DFT-r2SCAN run on monoclinic Ca₈GaSn₂ intermetallic [#12] finished: magnetisation = 0.060 T, spin polarisation at Fermi level = 30 %